Calculations on BaCu4Sb2 (Cmmm, No. 65) with r2SCAN+SOC yield a cell volume (14 atoms) of 297.5 Å³. Calculations on TaNiSi (Pnma) with r²SCAN yield a cell volume (12 atoms) of 158.9 Å³. With PBE+U, we obtain for Sm2NiRuO6 (P21/c) a cell volume of 240.0 Å³ and a number of atoms in the cell of 20. With r2SCAN+D3(BJ), we obtain for C3H5N9 (P-1, No. 2) a cell volume (34 atoms) of 325.8 Å³.